Simulation summary

tetragonal CoSe (P4/nmm), (001) surface
functional: r2SCAN+rVV10
specific surface energy: 0.24 J/m^2

monoclinic Pb$_2$Ti$_3$O$_8$ (C2/m, monoclinic), (100)-oriented surface, top layer Pb, then O, from the bulk band edges
functional: r2SCAN+rVV10
surface electron affinity (EA): 2.73 eV

triclinic C$_{14}$H$_{11}$F$_2$N$_3$S (P$\bar{1}$, triclinic)
functional: hybrid DFT (HSE06)
calculated electronic band gap: 4.28 eV

Mg2AuGa2 (C2/m)
functional: DFT (r2SCAN)
reflectance at 450 nm: 71 %
reflectance at 550 nm: 67 %
reflectance at 633 nm: 65 %
reflectance at 650 nm: 65 %

orthorhombic HfFeAl (Cmcm, orthorhombic)
functional: DFT (r2SCAN)
bulk modulus B$_0$: 133 GPa

rhombohedral FeAuF$_6$ (R$\bar{3}$, rhombohedral), same cell size and shape as RuAuF$_6$
functional: DFT-PBEsol
remark: without LO-TO splitting
ω$_{max}$(Γ): 504 cm^-1

orthorhombic Nb$_2$IrCo$_5$ (Amm2, orthorhombic)
functional: DFT (r2SCAN)
density ρ: 11.34 g/cm^3
mean NN distance: 2.492 Å
cell length a: 4.180 Å
b-axis length: 5.235 Å
cell length c: 9.000 Å
average of the 12 shortest interatomic distances from the Nb site: 2.614 Å

monoclinic Cs$_3$LaAc$_2$S$_6$ (C2/m, monoclinic)
functional: r2SCAN+rVV10
elastic tensor component C$_{44}$: 21.2 GPa
elastic tensor component C$_{55}$: 21.2 GPa
elastic tensor component C$_{66}$: 24.7 GPa
elastic tensor component C$_{15}$: -8.4 GPa
elastic tensor component C$_{25}$: 8.4 GPa
elastic tensor component C$_{35}$: 0.0 GPa